compound & symmetry & theory & result \\
\hline
CrAu$_{12}$Zn$_3$ & P4/mmm & r²SCAN & magnetisation 0.20 T; spin polarisation at Fermi level 4 % \\
Nb$_2$CoAl$_3$ & P6$_3$/mmc & r²SCAN & resistivity times mean free path along worst axis 22.1 ×10⁻¹⁶ Ω m² \\
NiGeSe & Pca2$_1$ & HSE & calculated band gap 0.0 eV \\
FrK$_5$Cl$_6$ & C2/m & r2SCAN + spin-orbit coupling & r2SCAN gap with the coupling 5.47 eV \\